Simulation summary

ScCrO3 (scandium chromite) in Pnma, Sc 2p3/2 core level by DFT-HSE06 → binding energy from the valence band top 398.86 eV
pyrochlore yttrium pyrogermanate in Fd-3m, Y 3d core level, reference: yttrium, in space group 194 by DFT-r2SCAN → binding energy from the valence band top 154.99 eV, binding energy shift -0.81 eV, initial state part of the shift -3.21 eV, screening part of the shift 2.40 eV
ordered Mg0.5Cd0.5Te in I-42d, Te 3d core level, reference: NiTe2, in space group 164 by DFT-r2SCAN → binding energy from the valence band top 571.73 eV, binding energy shift -0.89 eV, initial state part of the shift -2.06 eV, screening part of the shift 1.17 eV
ordered Hg0.5Cd0.5Te in P-4m2, Hg 4f7/2 core level by DFT-HSE06 → binding energy from the valence band top 98.51 eV
tetradymite-type Sb2Te2Se in R-3m, Sb 3d5/2 core level by DFT-HSE06 → binding energy from the valence band top 526.19 eV
SiNF in Pmn21, N 1s core level by DFT-HSE06 → binding energy from the valence band top 395.17 eV
Ca2FeN2 in C2/m, N 1s core level by DFT-HSE06 → binding energy from the valence band top 394.53 eV
SrGaO(BO3) in Pccn, Sr 3d core level, reference: strontium, in space group 225 by DFT-r2SCAN → binding energy from the valence band top 131.18 eV, binding energy shift -3.02 eV, initial state part of the shift -5.20 eV, screening part of the shift 2.19 eV
Ga4SbAs3 in P-43m, Ga 2p core level, reference: gallium, in space group 64 by DFT-r2SCAN → binding energy from the valence band top 1116.75 eV, binding energy shift 0.35 eV, initial state part of the shift -0.15 eV, screening part of the shift 0.50 eV
PbSn3Te4 in Pm-3m, Pb 4f core level, reference: lead, in space group 225 by DFT-r2SCAN → binding energy from the valence band top 137.73 eV, binding energy shift 0.83 eV, initial state part of the shift 0.42 eV, screening part of the shift 0.41 eV
Bi2MgO6 (magnesium bismuthate) in P42/mnm, O 1s core level by DFT-HSE06 → binding energy from the valence band top 526.34 eV
Ga3AlO6 in R-3, Al 2p core level, reference: aluminium, in space group 225 by DFT-r2SCAN → binding energy from the valence band top 71.88 eV, binding energy shift -0.82 eV, initial state part of the shift -3.06 eV, screening part of the shift 2.24 eV
SrV4O9 in P4/n, Sr 3d5/2 core level by r²SCAN+U → binding energy from the valence band top 132.67 eV
ordered In0.5Al0.5N in Pmc21, Al 2p3/2 core level by DFT-HSE06 → binding energy from the valence band top 71.10 eV
ordered Hf0.25Zr0.75O2 in I-42m, O 1s core level, reference: IrO2, in space group 136 by DFT-r2SCAN → binding energy from the valence band top 527.64 eV, binding energy shift -2.36 eV, initial state part of the shift -3.86 eV, screening part of the shift 1.49 eV
ordered Hf0.75Zr0.25O2 in P1, O 1s core level by DFT-HSE06 → binding energy from the valence band top 526.57 eV
CaFeSi2O6 in C2/c, Ca 2p3/2 core level by DFT-HSE06 → binding energy from the valence band top 346.01 eV
alpha-ferric oxide, Fe 2p3/2 core level by r²SCAN+U → binding energy from the valence band top 711.38 eV
Zr3GeO8 in I-42m, O 1s core level by DFT-HSE06 → binding energy from the valence band top 526.66 eV
LaTaO4 in Cmc21, O 1s core level, reference: IrO2, in space group 136 by DFT-r2SCAN → binding energy from the valence band top 527.71 eV, binding energy shift -2.29 eV, initial state part of the shift -3.70 eV, screening part of the shift 1.41 eV
chalcopyrite silver aluminum selenide, Ag 3d5/2 core level by DFT-HSE06 → binding energy from the valence band top 364.92 eV
AgInTe2 in I-42d, Ag 3d core level, reference: silver, in space group 225 by DFT-r2SCAN → binding energy from the valence band top 367.90 eV, binding energy shift -0.40 eV, initial state part of the shift -1.09 eV, screening part of the shift 0.69 eV
Sr7Hf(BO3)6 in R-3, O 1s core level by DFT-HSE06 → binding energy from the valence band top 527.27 eV
ordered In0.875Al0.125Sb in F-43m, Sb 3d5/2 core level by DFT-HSE06 → binding energy from the valence band top 524.72 eV